{"formula": "Chevrel-phase UMo₆S₈", "xc": "DFT-r2SCAN", "N(E_F) with SOC [per eV per atom]": 0.43}
{"formula": "V4W4Mo", "sg": "I4/mmm", "xc": "DFT-r2SCAN", "N(E_F) with SOC [per eV per atom]": 0.75}
{"formula": "Sr₂FeReO₆ (SFRO)", "sg": "I4/m, #87", "xc": "DFT-r2SCAN", "N(E_F) with SOC [per eV per atom]": 0.27}
{"formula": "Fe₄IrGa", "sg": "P4/mmm, #123", "xc": "DFT-r2SCAN", "N(E_F) with SOC [per eV per atom]": 0.50}
{"formula": "SnV₅(PO₄)₆", "sg": "P1, #1", "xc": "r²SCAN+U", "N(E_F) with SOC [per eV per atom]": 0.23}
{"formula": "La2SnTe5", "sg": "Pbam", "xc": "r²SCAN+rVV10", "N(E_F) with SOC [per eV per atom]": 0.29}
{"formula": "Y₈GaGe₃Te₄", "sg": "R3̄m, #166", "xc": "r²SCAN+rVV10", "N(E_F) with SOC [per eV per atom]": 0.39}
{"formula": "Sr3Ag2Sb3", "sg": "Cmcm", "xc": "r²SCAN+rVV10", "N(E_F) with SOC [per eV per atom]": 0.27}
{"formula": "ScZrAuZn", "sg": "Pmm2, #25", "xc": "DFT-r2SCAN", "N(E_F) with SOC [per eV per atom]": 0.56}
{"formula": "Tl₃Pu₂SnTe₆", "sg": "C2/m, #12", "xc": "r²SCAN+rVV10", "N(E_F) with SOC [per eV per atom]": 0.32}
{"formula": "Y₂Ir₅B₂", "sg": "R3̄m, #166", "xc": "DFT-r2SCAN", "N(E_F) with SOC [per eV per atom]": 0.33, "spin-orbit-corrected cohesive energy E_coh [eV per atom]": 6.64}
{"formula": "TaPt₄Zn₃", "sg": "P4/mmm, #123", "xc": "DFT-r2SCAN", "N(E_F) with SOC [per eV per atom]": 0.30, "spin-orbit-corrected cohesive energy E_coh [eV per atom]": 4.69}